First-principles data

According to r²SCAN+rVV10, Na2UBr6 (space group P-31m) has a formation energy of -1.69 eV/atom. According to SevenNet-0 (machine-learned potential), Li2SnSe3 (space group Imm2) has a formation energy of -0.84 eV/atom. In experiments on SrO2 (I4/mmm), the formation enthalpy is -153.6 kcal/mol (298 K). According to RPA@r²SCAN, SrO2 (space group Immm) has a formation energy of -2.16 eV/atom. At the r2SCAN level, ZrV3C (space group Pnma) shows a formation energy of -0.32 eV/atom. At the r²SCAN+U+rVV10 level, KCoScBr6 (space group C2) shows a formation energy of -1.52 eV/atom. At the r²SCAN+rVV10 level, K2SnCl2F2 (space group Pnma) shows a formation energy of -2.35 eV/atom. According to r2SCAN, Ba2Bi2CuMgF14 (space group C2/c) has a formation energy of -3.11 eV/atom. At the r²SCAN+D4 level, Rb4KNaSb2 (space group P-6m2) (remark: doubtful: it includes the strain energy of another functional's geometry) shows a formation energy of -0.51 eV/atom. At the r2SCAN level, UMoB4 (space group Cmmm) shows a formation energy of -0.58 eV/atom. At the r²SCAN+D3(BJ) level, Hf4SiP (space group I422) shows a formation energy of -0.98 eV/atom. At the TM level, NbWPd8 (space group P4/m) shows a formation energy of -0.22 eV/atom. At the r²SCAN+D3(BJ) level, Hf3PtSe8 (space group P-1) (ordered P-1 structure) (remark: doubtful: it includes the strain energy of another functional's geometry) shows a formation energy of -1.21 eV/atom. According to r2SCAN, CsNd(SeO3)2 (space group C2/c) has a formation energy of -1.89 eV/atom. According to r2SCAN, Co2ZnAl (space group P4/mmm) has a formation energy of -0.21 eV/atom. At the r2SCAN level, SrAuScSe3 (space group P21/m) shows a formation energy of -1.58 eV/atom. According to r2SCAN, La8NiAl2 (space group C2/m) has a formation energy of -0.23 eV/atom. At the r2SCAN level, Fe6NiGa2 (space group Immm) shows a formation energy of -0.06 eV/atom. At the PBEsol level, LaAuAl (space group Imm2) shows a formation energy of -0.75 eV/atom. At the MS1 level, Sc2InY2N5 (space group I4mm) shows a formation energy of -1.41 eV/atom. According to r2SCAN, η-Nb3Fe3N has a formation energy of -0.48 eV/atom. According to r²SCAN+rVV10, PtSi2O6 (space group P-1) has a formation energy of -2.21 eV/atom. At the r2SCAN level, LaPt5Al2 (space group Immm) shows a formation energy of -1.02 eV/atom. At the HSE06 level, Mg2Sc2Ag3Zn (space group P-4m2) shows a formation energy of -0.27 eV/atom. According to r²SCAN+rVV10, corrected for spin-orbit coupling, CaTaO2N (space group Pmc21) has a formation energy of -2.73 eV/atom.